BrFGd (R3m, #160) by r2SCAN+rVV10 → volume of the unit cell (hexagonal axes) 198.1 Å³, number of formula units Z 3
Tl2FeVS4 (P4222) by HSE06 → unit cell volume 409.6 Å³, number of formula units Z 2
Fe3InO6 (R3, #146) by SevenNet-0 (machine-learned potential) → unit cell volume (hexagonal axes) 337.9 Å³, number of formula units Z 3
BeSnTe2 (P3m1, #156) by r2SCAN+rVV10 → volume of the unit cell (4 atoms) 113.3 Å³
BiIn3 (Fm-3m, #225) by PBE → unit cell volume (16 atoms) 478.3 Å³
CsNa2PSe4 (I-42m, #121) by r2SCAN → unit-cell volume 499.8 Å³, number of formula units Z 2
Ge2Se2SnTe (Cmc2_1, #36) by HSE06 → unit cell volume (Z = 4) 686.2 Å³
Au2InPd3 (P-6m2, #187) by LDA → unit cell volume 97.07 Å³, number of formula units Z 1
Tl2ZnSnS4 (I-42m) by r2SCAN → volume of the unit cell 401.0 Å³, number of formula units Z 2
K2RuF8 (C2/m) by r2SCAN → unit-cell volume (Z = 2) 391.4 Å³
SrAg2S2 (P-3m1) by r2SCAN → volume of the conventional unit cell (Z = 1) 111.5 Å³
B32C16La16Pd31Pt (I-42m, #121) by r2SCAN → unit cell volume (Z = 2) 2582 Å³
Ba10Br4ClP5 (R-3m, #166) by PET-OMat-S (machine-learned potential) → cell volume (hexagonal axes) 2281 Å³, number of formula units Z 3
Ge4Si4TaW3 (Cm, #8) by r2SCAN → unit cell volume 347.4 Å³, number of formula units Z 2
Al2CFeTa3 (Fd-3m, #227) by r2SCAN → unit cell volume 1550 Å³, number of atoms in the cell 112, volume per atom 13.84 Å³
Ca4PdPt3 (P4/mmm, #123) by r2SCAN → conventional cell volume (8 atoms) 167.4 Å³